Simulation summary

1. Mg4Zr3TiO12 (space group P-1): TPSSh (remark: doubtful: it includes the strain energy of another functional's geometry) E_mix (ref. MgTiO3 and MgZrO3, both Pnma) 9.193 meV/atom